Simulation summary

Compound	Symmetry	Theory	Result
NbVW₂	Immm, orthorhombic	r²SCAN	volume of the conventional unit cell (8 atoms) 125.5 Å³; volume per atom 15.69 Å³
BeIn2SnAs2P2	C2	HISS+SOC	volume of the conventional unit cell 375.1 Å³; number of formula units Z 2
MgAl₂O₄ spinel	-	LDA	volume of the conventional unit cell (Z = 8) 519.5 Å³
TiNbRu₄Al₂	R3̄m, rhombohedral	GGA-PBE	volume of the conventional unit cell (hexagonal axes) 346.9 Å³; number of atoms in the cell 24